DFT results

When Nb substituting for Zr (8-fold site) in Zr5Si3N [P63/mcm] (1 in 20) is calculated with SevenNet-l3i5 (machine-learned potential), the ΔE_sub is 0.06 eV.